DFT results

Task: estimate the r²SCAN result for CoNi in Pmma, orthorhombic (partner: MgO(001)).
Answer: work of adhesion to MgO(001) by r2SCAN 1.71 J/m² and wetting ratio with MgO(001) by r2SCAN 0.32